orthorhombic Hf2Cu2SnSiAsP (I212121, #24) was studied in SevenNet-0 (machine-learned potential), where its unit cell volume (32 atoms) equals 536.4 Å³.

Within DFT-HSE06, tetragonal KLi2BiS4 (I-42m, #121) is found to have a volume of the unit cell of 399.9 Å³, a number of atoms in the cell of 16 and a volume per atom of 24.99 Å³.

Within DFT-r2SCAN, hexagonal Li2CdB2 (P-6m2, #187) is found to have a unit cell volume of 65.05 Å³ and a number of formula units Z of 1.

Within DFT-PBE, rhombohedral TaWCSi (R3m, #160) is found to have a unit-cell volume (hexagonal axes) of 164.1 Å³ and a number of atoms in the cell of 12.

Within r²SCAN+rVV10, hexagonal ZrNiGe (P63mc, #186) is found to have a unit cell volume of 94.36 Å³ and a number of formula units Z of 2.

Within r²SCAN+SOC, hexagonal Nb3AlC2 (P63/mmc, #194) is found to have a cell volume V (Z = 2) of 161.3 Å³.

Within PET-OMAD-S (machine-learned potential), cubic TaP (Fm-3m, #225) is found to have a cell volume of 126.3 Å³ and a number of formula units Z of 4.

Within r²SCAN+U+rVV10, CoMn2O4 (Imma) is found to have a cell volume V (28 atoms) of 299.0 Å³.